VRh3 (space group Pm-3m, No. 221)
functional: optB88-vdW
unit cell volume (Z = 1): 54.85 Å³

Zr2Zn (space group I4/mmm, No. 139)
functional: r2SCAN meta-GGA
unit cell volume (6 atoms): 122.4 Å³
volume per atom: 20.40 Å³

Ga4NPAs2 (space group I-42m, No. 121)
functional: SOGGA11
unit cell volume (Z = 4): 602.7 Å³

Pt
functional: LAK
unit cell volume (4 atoms): 64.17 Å³
volume per atom: 16.04 Å³

AgPtSbS2 (space group Cmc21, No. 36)
functional: r2SCAN meta-GGA
unit cell volume: 423.0 Å³
number of atoms in the cell: 20

MnPdOSe (space group Cm, No. 8)
functional: PET-OMat-S (machine-learned potential)
unit cell volume: 133.0 Å³
number of formula units Z: 2

Mn11Pd21 (space group P4/mmm, No. 123)
functional: r2SCAN meta-GGA
unit cell volume: 474.9 Å³
number of atoms in the cell: 32

VFeCoGa (space group P4222, No. 93)
functional: MACE-MPA-0 (machine-learned potential)
unit cell volume (Z = 4): 189.4 Å³
volume per atom: 11.84 Å³

K2CuAuC4 (space group P4/mmm)
functional: PET-MAD-S 1.6+D3(BJ) (machine-learned potential)
unit cell volume (Z = 1): 178.9 Å³

Hf2N2Se (space group P63/mmc, No. 194)
functional: DFT (PBEsol)
unit cell volume (Z = 2): 147.1 Å³

CuAuSn (space group I4/mmm, No. 139)
functional: HSE06 hybrid DFT
unit cell volume (Z = 4): 219.1 Å³

Hf24AlGe15 (space group Imm2)
functional: r2SCAN meta-GGA
unit cell volume (80 atoms): 1503 Å³